Simulation summary

formula & symmetry & method & unit cell volume [Å³] & number of atoms in the cell \\
\hline
tetragonal Rh$_{8}$Cu & I4/mmm, No. 139 & r2SCAN & 245.1 & 18 \\